In₄N₂PAs (No. 82), (001) plane strained biaxially by +1.5% by DFT (PBEsol) => lowest optical-branch frequency at the BZ center (negative for an imaginary mode) 69.38 cm^-1
HfSe₂ (No. 62) by r2SCAN meta-GGA => lowest optical-branch frequency at the BZ center (negative for an imaginary mode) 20.14 cm^-1
WPdPt (Cmcm) by EAM (force field) => lowest optical-branch frequency at the BZ center (negative for an imaginary mode) 39.38 cm^-1
In3AlN3As (Pmm2) by PET-OMat-S (machine-learned potential) => lowest optical-branch frequency at the BZ center (negative for an imaginary mode) 65.03 cm^-1
Ga₃CuP₂Te₂ (No. 115), cell parameters taken from CuGa₃P₂Se₂ by r2SCAN meta-GGA => lowest optical-branch frequency at the BZ center (negative for an imaginary mode) 37.53 cm^-1
ZnRu₃ (No. 187) by MACE-MPA-0 (machine-learned potential) => lowest optical-branch frequency at the BZ center (negative for an imaginary mode) 103.6 cm^-1
CsNa2Bi (Pmmn) by PET-MAD-S 1.6 (machine-learned potential) => lowest optical-branch frequency at the BZ center (negative for an imaginary mode) 40.85 cm^-1
AgLi₂Y₃ (No. 123) by DFT (PBEsol) => lowest optical-branch frequency at the BZ center (negative for an imaginary mode) 68.36 cm^-1, ρab (phonon-limited, 300 K) 29.38 uOhm cm, c-axis electron-phonon resistivity at 300 K 49.12 uOhm cm, λe-ph 0.342, electron mean free path at 300 K 4.639 nm
Al₃Os₄Si (No. 123) by DFT (PBEsol) => lowest optical-branch frequency at the BZ center (negative for an imaginary mode) 72.31 cm^-1
Y4FeRuNi2 (I4/mmm), -0.75% biaxial strain in the (110) plane by r2SCAN meta-GGA => lowest optical-branch frequency at the BZ center (negative for an imaginary mode) 87.23 cm^-1
rock-salt PbSe, (110) plane strained biaxially by +1% by vdW-DF-cx => lowest optical-branch frequency at the BZ center (negative for an imaginary mode) 51.04 cm^-1
BiLaNa₂TeS₃ (No. 6), +1% strain along [001], no Poisson relaxation by DFT (PBEsol) => lowest optical-branch frequency at the BZ center (negative for an imaginary mode) 49.31 cm^-1, direction-averaged optical dielectric constant 7.612, polarization-averaged long-wavelength refractive index 2.759
Al3N2Sb (P3m1) by PET-OMAD-S (machine-learned potential) => lowest optical-branch frequency at the BZ center (negative for an imaginary mode) 32.14 cm^-1
Mg₂GeSn (No. 139) by HSE06 hybrid DFT => lowest optical-branch frequency at the BZ center (negative for an imaginary mode) 48.48 cm^-1
SnCdK₂Br₆ (No. 146) by PET-MAD-S 1.6 (machine-learned potential) => lowest optical-branch frequency at the BZ center (negative for an imaginary mode) 32.29 cm^-1
Pt3Ag2Cu (P-3m1) by PET-OMAD-S (machine-learned potential) => lowest optical-branch frequency at the BZ center (negative for an imaginary mode) 31.23 cm^-1
Ag₃SO₄F (No. 215) by r²SCAN+D4 => lowest optical-branch frequency at the BZ center (negative for an imaginary mode) 21.58 cm^-1, direction-averaged optical dielectric constant 3.449, polarization-averaged long-wavelength refractive index 1.857, optical birefringence (extraordinary minus ordinary) 0.000
RbClF (No. 139) by DFT (PBEsol) => lowest optical-branch frequency at the BZ center (negative for an imaginary mode) 45.45 cm^-1, direction-averaged optical dielectric constant 2.679, polarization-averaged long-wavelength refractive index 1.637, optical birefringence (extraordinary minus ordinary) 0.449
CaNi2SiAs (I4mm) by PET-OMat-S (machine-learned potential) => lowest optical-branch frequency at the BZ center (negative for an imaginary mode) 109.1 cm^-1
PbCl₂ (No. 11), (100) plane strained biaxially by +1.5% by DFT (PBEsol) => lowest optical-branch frequency at the BZ center (negative for an imaginary mode) 39.57 cm^-1
CrB-type CaSi (No. 63), -3% strain along [100], no Poisson relaxation by SevenNet-0 (machine-learned potential) => lowest optical-branch frequency at the BZ center (negative for an imaginary mode) 130.5 cm^-1
LaCoSi (I41md), on the lattice of LaPdSi by DFT (PBEsol) => lowest optical-branch frequency at the BZ center (negative for an imaginary mode) 49.46 cm^-1
L12 Pd₃Ti by HSE06 hybrid DFT => lowest optical-branch frequency at the BZ center (negative for an imaginary mode) 127.0 cm^-1
As₂O₂S (No. 15) by DFT (PBEsol) => lowest optical-branch frequency at the BZ center (negative for an imaginary mode) 53.63 cm^-1, direction-averaged optical dielectric constant 6.335, polarization-averaged long-wavelength refractive index 2.517